Computed values

hybrid DFT (HSE06) predicts that monoclinic TaLa$_2$LiO$_6$ (P2$_1$/c) has a shortest distance from Ta to its first shell of neighbours of 1.978 Å and a longest distance from Ta to its first shell of neighbours of 1.992 Å.